Computed values

Formula, Symmetry, Functional, Result
Co2HfGe2, "I4/mmm, tetragonal", PBEsol, conventional cell volume 139.7 Å³; number of formula units Z 2
Al2ZnGeO6, "R3, rhombohedral", optB86b-vdW, unit cell volume (hexagonal axes) 278.6 Å³; number of formula units Z 3
MgRh2NiC, P4/mmm, HSE06, cell volume (5 atoms) 60.76 Å³
HfZrS2Se2, P1, rVV10, unit cell volume 146.3 Å³; number of formula units Z 1; volume per atom 24.39 Å³